α-Al2O3 in R-3c, Zn on Al's site next to interstitial H by HSE06 → pair binding energy (positive if bound) for Zn_Al⁺ + Hᵢ⁺ ⇌ (Zn_Al-Hᵢ)²⁺ 0.24 eV, pair binding energy (positive if bound) for Zn_Al⁰ + Hᵢ⁺ ⇌ (Zn_Al-Hᵢ)⁺ 0.42 eV, pair binding energy (positive if bound) for Zn_Al⁻ + Hᵢ⁺ ⇌ (Zn_Al-Hᵢ)⁰ 0.89 eV, pair binding energy (positive if bound) for Zn_Al⁻ + Hᵢ⁻ ⇌ (Zn_Al-Hᵢ)²⁻ -0.20 eV
monoclinic HfO₂ in P2₁/c, monoclinic, defect pair of a lanthanum-on-hafnium substitution and a sulfur-on-oxygen substitution by PBE0 (remark: the host may rearrange around La_Hf–S_O(+7); La_Hf–S_O(+7) may not be converged; the host may rearrange around La_Hf(+1); the host may rearrange around S_O(+6); S_O(+6) may not be converged; a level of La_Hf–S_O may be missing) → pair binding energy (positive if bound) for La_Hf⁺ + S_O⁶⁺ ⇌ (La_Hf-S_O)⁷⁺ 1.10 eV